Compound; Space group; Method; Result
SiGe; I2_13, cubic; DFT-r2SCAN; "cell volume V 313.5 Å³; number of formula units Z 8"
CrRh2; I4/mmm, tetragonal; DFT-PBEsol; "unit-cell volume 76.78 Å³; number of formula units Z 2"
TlHfSe2Cl; P2_1/m, monoclinic; DFT-PBEsol; cell volume V (10 atoms) 275.6 Å³
Ca2BeN2; I4/mmm, tetragonal; DFT-PBE; unit cell volume (Z = 2) 146.5 Å³
Ba2BiScS5; Cmc2_1, orthorhombic; r²SCAN+rVV10; "volume of the unit cell 955.1 Å³; number of formula units Z 4; volume per atom 26.53 Å³"
RbAuTe2; P4/mbm, tetragonal; r²SCAN+rVV10; "unit-cell volume 277.9 Å³; number of formula units Z 2; volume per atom 34.74 Å³"
Sc2InSe; P6_3/mmc, hexagonal; DFT-r2SCAN; "conventional cell volume 180.8 Å³; number of atoms in the cell 8; volume per atom 22.60 Å³"
Zr3Ti3CoSe2; P-62m, hexagonal; DFT-r2SCAN; "cell volume V 155.5 Å³; number of atoms in the cell 9"
Mg2BiN3; Cmc2_1, orthorhombic; DFT-r2SCAN; "volume of the conventional unit cell 345.9 Å³; number of formula units Z 4"
Ba4PoTe3; Pm-3m, cubic; HSE12; "volume of the conventional unit cell 353.3 Å³; number of atoms in the cell 8"
InAlP2; F-43m, cubic; GFN1-xTB (tight binding); "unit cell volume 1524 Å³; number of formula units Z 16"
NaCuIn2Te4; I-4; r²SCAN+rVV10; "volume of the conventional unit cell 534.2 Å³; number of formula units Z 2; volume per atom 33.39 Å³"